{"formula": "BaInBi2", "sg": "Imm2", "xc": "DFT (PBE)", "total spin moment [μB/formula unit]": 0.00}
{"formula": "SbNiO3", "sg": "Pnma", "xc": "DFT (PBEsol)", "remark": "not the ground state", "total spin moment [μB/formula unit]": 0.95}
{"formula": "La6OsO12", "sg": "R-3", "xc": "DFT (r2SCAN)", "total spin moment [μB/formula unit]": 2.00}
{"formula": "MgSn2As2S2", "sg": "R-3m", "xc": "HSE06+D3", "total spin moment [μB/formula unit]": 0.00}
{"formula": "Rb2Al2Se3S", "sg": "C2", "xc": "HSEsol", "total spin moment [μB/formula unit]": 0.00}
{"formula": "ZnMnSe2", "sg": "I-42d", "xc": "DFT (r2SCAN)", "total spin moment [μB/formula unit]": 0.00}
{"formula": "BaAg2VSeS3", "sg": "P1", "xc": "hybrid DFT (HSE06)", "total spin moment [μB/formula unit]": 1.00}
{"formula": "tetrataenite (FeNi)", "xc": "DFT (PBE)", "total spin moment [μB/formula unit]": 3.25}